Q: What does r²SCAN+rVV10 give for Cs3NdHo2Se6 [C2/m, No. 12]?
A: The me*[100] is 0.44 m0, the me* along b is 0.44 m0 and the conduction-band effective mass normal to the (001) plane is 0.58 m0.

Task: estimate the r²SCAN result for alpha-ZnP2O6.
Answer: conduction-band effective mass 8° off the bc-plane normal 0.47 m0, me* along b 0.47 m0 and effective mass of electrons at an angle of 8° to the crystallographic c axis 0.49 m0

Task: estimate the r²SCAN+rVV10 result for C8H8Cl2N4Pd [P-1].
Answer: electron m* at 16° relative to [1−10] 1.9 m0, electron m* at 4° relative to [011] 2.9 m0 and electron m* at 16° relative to [11−1] 5.7 m0

Task: estimate the r²SCAN+rVV10 result for C15H13Cl3N3NdO [P-1, No. 2].
Answer: electron m* at 20° relative to [11−1] 3.0 m0 and electron m* at 5° relative to [1−11] 9.6 m0

Task: estimate the r²SCAN result for BaLu2PdO5 [P4/mbm, No. 127].
Answer: ab-plane effective electron mass 7.6 m0 and electron effective mass along the c axis 1.2 m0

Q: What does r²SCAN+U give for ScV2O6 [Cm, No. 8]?
A: The me* along b is 4.8 m0, the conduction-band effective mass at 4° from the a axis is 13 m0 and the me* at 4° from the ab-plane normal is 42 m0.

Task: estimate the r²SCAN+rVV10 result for C10H10Br8N2Sn [P-1, No. 2].
Answer: electron m* at 12° relative to [10−1] 1.1 m0, electron effective mass m* along a direction tilted 12° from the reciprocal axis b* 3.3 m0 and electron m* at 12° relative to [101] 9.1 m0

Task: estimate the r²SCAN+rVV10 result for C16H6O10Ti2 [I4_122, No. 98].
Answer: electron effective mass along the c axis 2.5 m0

Task: estimate the r²SCAN result for PbVOF5 [Pbcm, No. 57].
Answer: electron effective mass along the c axis 49 m0

Task: estimate the r²SCAN result for PbReO4Cl [Pmn2_1, No. 31].
Answer: me*[100] 3.1 m0, electron effective mass along the c axis 5.2 m0 and me* along b 7.2 m0

Task: estimate the r²SCAN+rVV10 result for AsPSe4 [C2/c, No. 15].
Answer: conduction-band effective mass at 13° from the a axis 0.50 m0, me* at 13° from the ab-plane normal 1.2 m0 and me* along b 2.4 m0

Task: estimate the r²SCAN result for CsRb(IO3)2 [Pm, No. 6].
Answer: electron effective mass along the c axis 0.46 m0, me* along b 0.53 m0 and me*[100] 1.3 m0

Q: What does r²SCAN+rVV10 give for Ba3S4Br2 [C2/c, No. 15]?
A: The electron m* at 22° relative to [101] is 0.52 m0, the me* along b is 1.3 m0 and the electron m* at 10° relative to [10−1] is 12 m0.

Q: What does r²SCAN give for Tb2Ti2O5S2 [I4/mmm, No. 139]?
A: The ab-plane effective electron mass is 0.61 m0.

Task: estimate the r²SCAN result for Ga7AlO12 [P-1].
Answer: me* at 45° from the ab-plane normal 0.28 m0, conduction-band effective mass at 33° from the a axis 0.29 m0 and effective mass of electrons at an angle of 44° to the crystallographic c axis 0.30 m0

Task: estimate the r²SCAN result for KGdBeS3 [Cmcm, No. 63].
Answer: me*[100] 0.71 m0, me* along b 1.2 m0 and electron effective mass along the c axis 1.4 m0

Q: What does r²SCAN give for Pd2AuF8 [C2/m, No. 12]?
A: The me* along b is 0.54 m0, the conduction-band effective mass at 6° from the a axis is 6.4 m0 and the me* at 6° from the ab-plane normal is 16 m0.

Task: estimate the r²SCAN+rVV10 result for K3In3SnS8 [R-3m, No. 166].
Answer: ab-plane effective electron mass 0.41 m0 and electron effective mass along the c axis 0.72 m0

Q: What does r²SCAN give for Sr5O(AsO4)3 [P63/m]?
A: The electron effective mass along the c axis is 10 m0.

Task: estimate the r²SCAN result for Cu2ZrSe2S [C2/m, No. 12].
Answer: me* along b 0.39 m0, conduction-band effective mass 20° off the bc-plane normal 1.1 m0 and effective mass of electrons at an angle of 20° to the crystallographic c axis 2.9 m0

Q: What does r²SCAN give for Sr3CrN3 [Cmcm, No. 63]?
A: The me*[100] is 1.3 m0, the electron effective mass along the c axis is 1.4 m0 and the me* along b is 1.4 m0.

Task: estimate the r²SCAN+U result for TlPbUCl6 [P-31c, No. 163].
Answer: ab-plane effective electron mass 2.1 m0 and electron effective mass along the c axis 3.0 m0

Task: estimate the r²SCAN+rVV10 result for HgHfCl6 [R-3, No. 148].
Answer: ab-plane effective electron mass 0.85 m0 and electron effective mass along the c axis 0.74 m0

Task: estimate the r²SCAN result for K2PaF6 [P4_2/mnm, No. 136].
Answer: ab-plane effective electron mass 8.5 m0 and electron effective mass along the c axis 21 m0

Task: estimate the r²SCAN result for SrMgSi [P63/mmc].
Answer: ab-plane effective electron mass 0.16 m0 and electron effective mass along the c axis 0.85 m0

Task: estimate the r²SCAN+U result for MgFe2SbO6 [P1, No. 1].
Answer: electron m* at 16° relative to [1−1−1] 7.6 m0, electron m* at 13° relative to [11−1] 9.4 m0 and electron m* at 3° relative to [1−11] 11 m0

Q: What does r²SCAN give for RbNi(CN)2Br [I4/mmm, No. 139]?
A: The ab-plane effective electron mass is 26 m0 and the electron effective mass along the c axis is 2.4 m0.

Q: What does r²SCAN give for SrLa4Al4TiO15 [Pmma, No. 51]?
A: The me* along b is 0.71 m0 and the me*[100] is 8.8 m0.

Q: What does r²SCAN+U+rVV10 give for FeOF3 [P-1, No. 2]?
A: The me* along b is 36 m0.

Task: estimate the r²SCAN result for Tl2(IO3)3 [P-1, No. 2].
Answer: effective mass of electrons at an angle of 12° to the crystallographic c axis 1.1 m0, electron m* at 21° relative to [110] 1.7 m0 and electron m* at 9° relative to [1−10] 2.5 m0

Task: estimate the r²SCAN+rVV10 result for Er2OBr3 [C2/m, No. 12].
Answer: me* along b 0.94 m0, conduction-band effective mass at 2° from the a axis 0.95 m0 and me* at 2° from the ab-plane normal 8.0 m0

Q: What does r²SCAN+rVV10 give for B3N3H3F3 [R-3c, No. 167]?
A: The ab-plane effective electron mass is 0.70 m0 and the electron effective mass along the c axis is 0.43 m0.